Calculated properties

Within DFT-r2SCAN, LaY₂Mg₃RhIr₂ [Amm2] is found to have a PDOS(EF) of lanthanum 5d orbitals per eV per atom of La of 0.80, a PDOS(EF) of lanthanum 4f orbitals per eV per atom of La of 0.095, a PDOS(EF) of yttrium 4d orbitals per eV per atom of Y of 0.70, a PDOS(EF) of rhodium 4d orbitals per eV per atom of Rh of 0.24 and a PDOS(EF) of iridium 5d orbitals per eV per atom of Ir of 0.32. V₃W₁₃ [Amm2] was studied in DFT-r2SCAN, where its PDOS(EF) of vanadium 3d orbitals per eV per atom of V equals 0.49 and its PDOS(EF) of tungsten 5d orbitals per eV per atom of W equals 0.24. GdTe₂ [P4/nmm] was studied in r²SCAN+rVV10, where its PDOS(EF) of gadolinium 5d orbitals per eV per atom of Gd equals 0.097, its PDOS(EF) of gadolinium 4f orbitals per eV per atom of Gd equals 0.065, its PDOS(EF) of tellurium 5s orbitals per eV per atom of Te equals 0.011 and its PDOS(EF) of tellurium 5p orbitals per eV per atom of Te equals 0.20. TaMo₉ [P2₁/m] was studied in DFT-r2SCAN, where its PDOS(EF) of tantalum 5d orbitals per eV per atom of Ta equals 0.34 and its PDOS(EF) of molybdenum 4d orbitals per eV per atom of Mo equals 0.47. ordered Sr₀.₈₇₅Ca₀.₁₂₅ [Fm3̄m] was studied in DFT-r2SCAN, where its PDOS(EF) of strontium 4d orbitals per eV per atom of Sr equals 0.57 and its PDOS(EF) of calcium 3d orbitals per eV per atom of Ca equals 0.35. V₄AlC₂ [Cmcm] was studied in DFT-r2SCAN, where its PDOS(EF) of vanadium 3d orbitals per eV per atom of V equals 0.88, its PDOS(EF) of aluminum 3p orbitals per eV per atom of Al equals 0.10 and its PDOS(EF) of carbon 2p orbitals per eV per atom of C equals 0.050. Within DFT-r2SCAN, PdPt2Sn4 [R-3m] is found to have a PDOS(EF) of palladium 4d orbitals per eV per atom of Pd of 0.20, a PDOS(EF) of platinum 5d orbitals per eV per atom of Pt of 0.17, a PDOS(EF) of tin 5s orbitals per eV per atom of Sn of 0.064 and a PDOS(EF) of tin 5p orbitals per eV per atom of Sn of 0.29. Within r²SCAN+rVV10, La₄Ag₃Sb₈ [I4̄2m] is found to have a PDOS(EF) of lanthanum 5d orbitals per eV per atom of La of 0.24, a PDOS(EF) of lanthanum 4f orbitals per eV per atom of La of 0.11, a PDOS(EF) of silver 4d orbitals per eV per atom of Ag of 0.085, a PDOS(EF) of antimony 5s orbitals per eV per atom of Sb of 0.017 and a PDOS(EF) of antimony 5p orbitals per eV per atom of Sb of 0.46. Within DFT-r2SCAN, Pd₄B [C2/c] is found to have a PDOS(EF) of palladium 4d orbitals per eV per atom of Pd of 0.21 and a PDOS(EF) of boron 2p orbitals per eV per atom of B of 0.14. Within DFT-r2SCAN, Mg₈NiIn₂ [Immm] is found to have a PDOS(EF) of nickel 3d orbitals per eV per atom of Ni of 0.29, a PDOS(EF) of indium 5s orbitals per eV per atom of In of 0.066 and a PDOS(EF) of indium 5p orbitals per eV per atom of In of 0.67. MgRhAg₂ [P4/mmm] was studied in DFT-r2SCAN, where its PDOS(EF) of rhodium 4d orbitals per eV per atom of Rh equals 1.04 and its PDOS(EF) of silver 4d orbitals per eV per atom of Ag equals 0.060. Within DFT-r2SCAN, ZrTiTe [Pnma] is found to have a PDOS(EF) of zirconium 4d orbitals per eV per atom of Zr of 0.57, a PDOS(EF) of titanium 3d orbitals per eV per atom of Ti of 0.55, a PDOS(EF) of tellurium 5s orbitals per eV per atom of Te of 0.007 and a PDOS(EF) of tellurium 5p orbitals per eV per atom of Te of 0.041.